AlBMn [C2/m, No. 12]; DFT-PBEsol (remark: without LO-TO splitting); highest Γ-point phonon frequency 964 cm⁻¹
Zr2TeS3 [C2/m], electrons; r2SCAN + SOC (remark: The undoped crystal's own electrons and holes change the coefficient by 10 μV/K or more up to 10¹⁹ per cm³ at 300 K, up to 10²⁰ at 600 K and up to 10²¹ at 900 K, and the second set's often at heavier doping and lower temperature too. Those values, of which some even have their sign reversed, hang on the gap, and on giving electrons and holes the same relaxation time. r2SCAN usually makes a gap too narrow. HSE06 gives these bands a gap of 0.39 eV); thermoelectric power at 300 K and a carrier density of 1e+18 cm⁻³ 108 μV K⁻¹; thermoelectric power at 300 K and a carrier density of 1e+19 cm⁻³ -131 μV K⁻¹; thermoelectric power at 300 K and a carrier density of 1e+20 cm⁻³ -193 μV K⁻¹; thermoelectric power at 300 K and a carrier density of 1e+21 cm⁻³ -77 μV K⁻¹